Simulation summary

| crystal | symmetry | functional | result |
|---|---|---|---|
| rhombohedral GeSb2S2Te2 | #166 | rev-vdW-DF2 | volume of the unit cell (hexagonal axes, 21 atoms) 542.1 Å³ |
| monoclinic Hf3Zr5C2N2 | #5 | DFT-PBEsol | volume of the unit cell 388.2 Å³; number of formula units Z 2; volume per atom 16.18 Å³ |
| orthorhombic Li2LaNi | #63 | DFT (r2SCAN) | cell volume 328.4 Å³; number of atoms in the cell 16 |
| tetragonal La3FeSn | #99 | DFT (r2SCAN) | cell volume 144.3 Å³; number of formula units Z 1 |
| β-HgS | F-43m | DFT (LDA) | cell volume 198.8 Å³; number of formula units Z 4 |
| orthorhombic Ba3CaCo2Na2N2 | #69 | SevenNet-0 (machine-learned potential) | volume of the conventional unit cell 991.9 Å³; number of formula units Z 4 |
| BiAlSe3 | Ama2 | r²SCAN+D4 | unit cell volume 588.2 Å³; number of formula units Z 4 |
| orthorhombic Rh2S3 | #60 | SCAN | conventional cell volume 313.4 Å³; number of formula units Z 4 |